| Formula | Symmetry | Theory | Remark | Result |
|---|---|---|---|---|
| Sc2MgO | P63/mmc | r²SCAN, harmonic | - | ratio of the lowest phonon gap's upper edge to its lower (1 if there is no gap) by r2SCAN 1.06; zero-point energy by r2SCAN 46.3 meV per atom; vibrational entropy at 298 K by r2SCAN 95.6 J/(mol K) |
| a-W7Al3 | - | r²SCAN | a learned potential made the glass; some cells are partly ordered | vibrational entropy at 300 K 3.98 k_B per atom; zero-point energy 34.3 meV/atom |
| SrPd2Sn2 | I4/mmm | r²SCAN | - | energy above hull 26 meV/atom; cohesive energy 4.02 eV/atom; states at Fermi level 0.52 per eV per atom; unenhanced Sommerfeld coefficient 6.15 mJ/(mol K²); density 7.48 g/cm³; formation energy with spin-orbit coupling -0.717 eV/atom |
| CaAgZn2Ga2 | P-3m1 | r²SCAN | - | energy above hull 89 meV/atom; cohesive energy 2.52 eV/atom; states at Fermi level 0.32 per eV per atom; unenhanced Sommerfeld coefficient 4.50 mJ/(mol K²); density 6.14 g/cm³ |
| La2Co3Ir | R-3m | PBEsol+DMFT | - | electronic heat capacity coefficient γ 27.120 mJ/(mol K²) |
| Ni4GeSi | P4/mmm | PBEsol+DMFT | - | electronic heat capacity coefficient γ 6.564 mJ/(mol K²) |
| Ca3LaMn2Ir2O12 | P1 | r²SCAN+U | - | energy above hull 45 meV/atom; states at Fermi level 0.26 per eV per atom; unenhanced Sommerfeld coefficient 12.4 mJ/(mol K²); density 6.74 g/cm³; formation energy with spin-orbit coupling -2.364 eV/atom |
| YPt2B | P6222 | r²SCAN | - | energy above hull 0.0 meV/atom; cohesive energy 6.52 eV/atom; states at Fermi level 0.20 per eV per atom; unenhanced Sommerfeld coefficient 1.88 mJ/(mol K²); density 12.49 g/cm³; formation energy with spin-orbit coupling -1.075 eV/atom |